| formula | symmetry | system | method | result |
|---|---|---|---|---|
| Pb2(SO4)F2 | C2/c | - | r2SCAN+SOC | SOC-induced valence-band spin splitting 0.00 meV; coefficient α of the SOC-induced valence-band spin splitting 0.00 eV Å; SOC-induced conduction-band spin splitting 0.00 meV; CB spin-splitting coefficient α 0.00 eV Å |
| AlB2-type gadolinium disilicide | - | - | r2SCAN meta-GGA | interband ε_2 at 3 eV 11; interband ε_2 at 5 eV 8.7 |
| Sc2NS | R-3m | - | r2SCAN meta-GGA | D_calc 3.94 g/cm3; E_compound − E_competing phases 43 meV/atom; crystal binding energy relative to isolated atoms 6.05 eV/atom |
| CsAcSeTe | R3m | uniaxial strain ∥ [0001]: -0.8% | HSE06 hybrid DFT | volume per atom 42.3 Å³ per atom |